Task: estimate the Stillinger-Weber (force field) result for Cd2Hg2Se3S in C2.
Answer: G_VRH 26.17 GPa, Hill Young's modulus EH 67.83 GPa, highest Γ-point phonon frequency of the simulation cell 341.9 cm^-1, excess enthalpy over a mechanical mixture of I4̄2d CdHgSe₂ and I4̄2d CdHgS₂ 2.287 meV/atom, νH 0.296 and longitudinal acoustic velocity (polycrystalline average) 3.631 km/s

Q: What does hybrid DFT (HSE06) give for La3 N6 Pa2 U1 in C2/m, No. 12?
A: The computed energy band gap is 0.00 eV.

Task: estimate the DFT (r2SCAN) result for Al on Si's site next to a vacancy of Si in 4H-SiC in P63mc (remark: Al_Si–v_Si(-1) can rearrange into a lower defect; Al_Si–v_Si can rearrange into a lower defect).
Answer: (2-/1-) level relative to the valence band maximum 1.30 eV

Task: estimate the r2SCAN with HSE06 band edges result for interstitial H in LiGaW2O8 in P2/c (in the growth that favours it most) (remark: further charges may be stable).
Answer: defect formation energy ΔHD,q (q = +1, EF = EV) -2.71 eV, defect formation energy ΔHD,q (q = 0, EF = EV) 1.06 eV and defect formation energy ΔHD,q (q = -1, EF = EV) 6.58 eV

Q: What does r2SCAN+rVV10 give for GeF₂(100) [P2₁2₁2₁] grown on ZrO₂(001) [P4₂/nmc]?
A: The work of separation is 1.13 J m⁻², the shortest nearest-neighbour distance across the interface is 1.89 Å and the interfacial dipole is 0.311 eV.

Task: estimate the DFT (r2SCAN) result for Al1 Cu2 In1 S2 Se2 in C2, No. 5 (remark: signs depend on the cell's orientation).
Answer: frequency-doubling coefficient d14 21.6 pm/V, frequency-doubling coefficient d23 16.0 pm/V, frequency-doubling coefficient d22 10.5 pm/V and frequency-doubling coefficient d16 3.68 pm/V

Q: What does r2SCAN + SOC give for electron transport in Al2 As1 Sb1 in I4̄2d, No. 122?
A: The maximum power factor per unit relaxation time (PF/τ) at 300 K is 9.5 ×10¹⁰ W/(m K² s), the maximum power factor per unit relaxation time (PF/τ) at 600 K is 27 ×10¹⁰ W/(m K² s) and the maximum power factor per unit relaxation time (PF/τ) at 900 K is 58 ×10¹⁰ W/(m K² s).

Q: What does DFT (r2SCAN) give for Li2FeO4 in Fd-3m (start: r²SCAN)?
A: The energy gap Eg of the r²SCAN calculation used as input to G₀W₀ is 1.06 eV.

Q: What does AM05 give for Li5HCl4 in I4/mmm (-1% uniaxial strain along [110])?
A: The total energy per atom referenced to zero strain is 0.276 meV/atom and the σ (uniaxial, tension positive) is -0.577 GPa.

Task: estimate the DFT (r2SCAN) result for delta′-strontium metasilicate in P2₁/c, No. 14.
Answer: dominant Raman mode frequency 609 cm^-1, area fraction of the most intense Raman line in per cent 16, scattering efficiency of the strongest Raman line 19 ×10⁻⁹ per cm per sr, Raman efficiency summed over all modes 120 ×10⁻⁹ per cm per sr and directionally averaged high-frequency permittivity 2.83

Task: estimate the DFT (r2SCAN) result for Ga1 In1 Pd1 Sr1 in R3m, No. 160.
Answer: ε′(633 nm) -6.2 and imaginary part of the relative permittivity at 633 nm 9.5

Q: What does r2SCANh give for Cu5 Li1 Ta2 Te8 in P4̄m2, No. 115?
A: The net magnetic moment μ is 0.00 μ_B/atom.